CaFeCoSiP (space group Imm2) by OFR2 -> unit cell volume (10 atoms) 142.1 Å³
orthorhombic YCo2SnC (space group #63) by r²SCAN -> unit-cell volume 304.8 Å³, number of formula units Z 4
monoclinic InHgBi2P2 (space group #6) by HSE -> unit-cell volume 154.1 Å³, number of atoms in the cell 6
tetragonal HfO2 by PET-OMAD-S (machine-learned potential) -> unit cell volume 65.20 Å³, number of atoms in the cell 6, volume per atom 10.87 Å³
RbCsSc2S4 (space group P-6m2) by DFT-LDA -> unit-cell volume 186.7 Å³, number of formula units Z 1, volume per atom 23.34 Å³
monoclinic MnCoOS (space group #8) by GGA-PBE -> unit-cell volume 109.5 Å³, number of atoms in the cell 8
La2AsSe (space group P4/mmm) by DFT-LDA -> cell volume (4 atoms) 109.8 Å³
monoclinic K2Cu2ZrS4 (space group #12) by r²SCAN -> conventional cell volume (18 atoms) 372.6 Å³, volume per atom 20.70 Å³
cubic GaPd2Cu (space group #225) by MACE-MPA-0 (machine-learned potential) -> cell volume (16 atoms) 226.3 Å³
4H-NbSe2 by rev-vdW-DF2 -> cell volume 258.7 Å³, number of formula units Z 4
orthorhombic Ca6PdSb2Au3 (space group #71) by MACE-MPA-0 (machine-learned potential) -> unit cell volume 618.0 Å³, number of atoms in the cell 24
rhombohedral ZrSiC2 (space group #160) by GGA-PBEsol -> volume of the unit cell (hexagonal axes) 158.0 Å³, number of atoms in the cell 12
rhombohedral Al7PAs6 (space group #160) by GFN1-xTB (tight binding) -> cell volume (hexagonal axes) 907.8 Å³, number of atoms in the cell 42
hexagonal NaPbSb (space group #186) by DFT-LDA (remark: doubtful: it relaxed to a cell whose proportions differ from the given one's by over 8%) -> unit-cell volume (6 atoms) 180.1 Å³
tetragonal Na2PdI4 (space group #123) by r2SCAN+rVV10 -> unit cell volume 247.9 Å³, number of formula units Z 1
tetragonal CaZrPb2O6 (space group #99) by MACE-MPA-0 (machine-learned potential) (remark: doubtful: it relaxed to a cell whose proportions differ from the given one's by over 8%) -> unit-cell volume 166.2 Å³, number of formula units Z 1
orthorhombic IrNi6Cu5 (space group #71) by SevenNet-l3i5 (machine-learned potential) -> volume of the conventional unit cell (Z = 2) 276.1 Å³
orthorhombic Cs2AgAuTiS4 (space group #21) by rSCAN -> unit cell volume (18 atoms) 501.5 Å³
B2 CoAl (space group #221) by MACE-MPA-0 (machine-learned potential) -> volume of the unit cell (2 atoms) 23.16 Å³
rhombohedral LuYSc2O6 (space group #155) by GGA-PBE -> unit cell volume (hexagonal axes) 380.0 Å³, number of formula units Z 3
rhombohedral Au2CuIn2Sn (space group #160) by PET-MAD-S 1.6 (machine-learned potential) -> unit cell volume (hexagonal axes) 393.7 Å³, number of formula units Z 3, volume per atom 21.87 Å³
Co2PdMn (space group P21/m) by MACE-MPA-0 (machine-learned potential) -> unit cell volume 102.0 Å³, number of formula units Z 2
orthorhombic SnSi5C2 (space group #38) by GFN1-xTB (tight binding) (remark: doubtful: it relaxed to a cell whose proportions differ from the given one's by over 8%) -> volume of the unit cell 254.7 Å³, number of formula units Z 2
D022 TaNi3 (space group #139) by r²SCAN -> unit cell volume 96.00 Å³, number of formula units Z 2